r2SCAN gives the (010) surface of K2CoPt2S4 [#12] a VBM depth below vacuum of 3.10 eV.